Calculated properties

TeZn (P-3m1) by r2SCAN+rVV10 => theoretical Eg (direct) 1.25 eV [experiment: TeZn (F-43m): band gap = 2.3 eV (bulk)]